DFT results

wurtzite GaN [P63mc], S on N's site next to interstitial F by DFT-r2SCAN (remark: the host may rearrange around S_N–F_i(+2)) → metastable (+/2+) level relative to the valence band maximum 0.18 eV
monoclinic HfO2 [P21/c], F on O's site next to interstitial N by PBE0 (remark: F_O–N_i can rearrange into a lower defect) → metastable (+/2+) level relative to the valence band maximum 2.60 eV, metastable (0/+) level relative to the valence band maximum 2.61 eV
zinc-blende GaAs [F-43m], N on As's site next to O on As's site by DFT-HSE06 → metastable (0/+) level relative to the valence band maximum 0.92 eV, metastable (0/+) level's depth below the conduction band minimum 0.43 eV
monoclinic zirconia, V_Zr-Si_Zr pair by DFT-r2SCAN (remark: Si_Zr–v_Zr(-4) may not be converged) → metastable (4-/3-) level relative to the valence band maximum 0.95 eV
wurtzite aluminum nitride, Hᵢ-Ge_Al pair by DFT-r2SCAN → metastable (+/2+) level relative to the valence band maximum 2.86 eV, metastable (0/+) level relative to the valence band maximum 1.27 eV, metastable (-/0) level relative to the valence band maximum 4.85 eV, metastable (2-/-) level relative to the valence band maximum 4.16 eV